Computed values

1. TaB in Cmcm, dilute O solute on B's site: r²SCAN (remark: with a chemical potential of -1.6 eV for the replaced atom) ΔH_sol (elemental solute reference) -1.11 eV
2. WC-type MoN in P-6m2, dilute B solute on N's site: r²SCAN (remark: with a chemical potential of -1.09 eV for the replaced atom) ΔH_sol (elemental solute reference) -1.79 eV